| crystal | symmetry | method | remark | result |
|---|---|---|---|---|
| CsAgGeF6 | P312 | PBEsol+D3 | - | cell volume V 168.1 Å³; number of atoms in the cell 9 |
| WLi | Pmma | PBE | - | unit cell volume (Z = 2) 64.40 Å³ |
| Sc2Ni3Pt3 | Pmmm | r2SCAN | - | unit cell volume 113.6 Å³; number of formula units Z 1 |
| TaW4Mo3 | Cmmm | PBE | - | volume of the conventional unit cell (Z = 2) 261.0 Å³ |
| SrZn2Pd3 | P6/mmm | vdW-DF2 | - | cell volume V 123.7 Å³; number of formula units Z 1 |
| Hg2Zn3S3Se2 | R3m | Stillinger-Weber (force field) | - | unit-cell volume (hexagonal axes, 30 atoms) 686.6 Å³ |
| In3AlN2As2 | P3m1 | r2SCAN | - | cell volume V 159.6 Å³; number of formula units Z 1 |
| ScTi4Co3Pd12 | P4mm | r2SCAN | - | cell volume V 286.2 Å³; number of formula units Z 1; volume per atom 14.31 Å³ |
| Si2CGe | Pmm2 | PET-MAD-S 1.6 (machine-learned potential) | - | volume of the conventional unit cell (4 atoms) 61.77 Å³ |
| VMoF6 | P4/mmm | PBEsol | doubtful: two programs disagree under PBEsol | volume of the unit cell 125.0 Å³; number of atoms in the cell 8 |
| Fe4PtNi3 | P4/mmm | PET-OMat-S (machine-learned potential) | - | volume of the unit cell (Z = 1) 95.27 Å³ |
| Rb3ScAl2Sb3H3 | R3 | r2SCAN+D3(BJ)-ATM | - | volume of the unit cell (hexagonal axes) 1000 Å³; number of atoms in the cell 36 |
| K2Li2TiTe4 | C222 | SevenNet-0 (machine-learned potential) | - | cell volume 611.5 Å³; number of formula units Z 2; volume per atom 33.97 Å³ |
| Nb11Ga4 | P2/m | r2SCAN | - | cell volume (30 atoms) 515.7 Å³ |
| BaIrAs | P63/mmc | r2SCAN+rVV10 | - | cell volume (Z = 2) 150.1 Å³ |
| RbNbSe3 | Cmc2_1 | r2SCAN | - | cell volume (20 atoms) 593.3 Å³ |